AlCaGa2Pd4 (R-3m)
functional: r2SCAN
average volume per atom: 17 Å3/atom

Ag2CdF8Hg (F222)
functional: r2SCAN
calculated E_gap: 1.1 eV

CoFeLiMg2S5 (P1), temperature: 1200
functional: PET-OMat
spread in axial thermal expansivity (largest minus smallest) from 300 to 1200 K, by molecular dynamics with a foundation-model potential: 26.2 10⁻⁶/K

crystalline AlMo on amorphous HfO2, interfacial oxygen 4.5 nm⁻²
functional: r²SCAN with HSE06 band edges
remark: a learned potential made the glass; doubtful
Schottky barrier Φp: 4.09 eV

ordered Ba2.5Sr1.5Ir (Ibam)
functional: r2SCAN
formation energy per atom: -0.1 eV/atom

NaS3Ta (C2/c)
functional: r2SCAN
E_above_hull: 21 meV/atom
cohesive energy: 4.79 eV/atom
volumetric mass density: 4.38 g/cm3
E_form (SOC): -1.206 eV/atom

Ir7Si6Ti4 (Im-3m)
functional: r2SCAN
stiffness coefficient c11: 384 GPa
stiffness coefficient c12: 162 GPa
stiffness coefficient c44: 106 GPa

YbScRh2Te2 (P-4m2), +1% biaxial strain in the (001) plane
functional: PBEsol
⟨σ∥⟩ (tension positive): 1.851 GPa